Computed values

Formula; Symmetry; Method; Result
hexagonal NbMo2TaS8; P-6m2; PBE+D3(BJ); "volume of the conventional unit cell 215.7 Å³; number of formula units Z 1"
monoclinic LiCaCuSiS4; Pc; r²SCAN; "unit cell volume 324.5 Å³; number of atoms in the cell 16"
tetragonal Pt8Ag; I4/mmm; vdW-DF3-opt1; unit cell volume (18 atoms) 276.5 Å³
Nb3ZnC2; P63/mmc; r²SCAN; "unit cell volume 161.6 Å³; number of formula units Z 2; volume per atom 13.47 Å³"
ZrSnSe4; C2/m; PBE+D3(BJ); unit cell volume (12 atoms) 300.8 Å³
triclinic Sr3CaRuN4; P1; GGA-PBEsol; "conventional cell volume (18 atoms) 310.9 Å³; volume per atom 17.27 Å³"
orthorhombic Pr3RuGe2; Pnma; GGA-PBEsol; "volume of the unit cell 594.2 Å³; number of formula units Z 4"
antifluorite Rb2Te; Fm-3m; PET-OMAD-S (machine-learned potential); "conventional cell volume 599.2 Å³; number of atoms in the cell 12"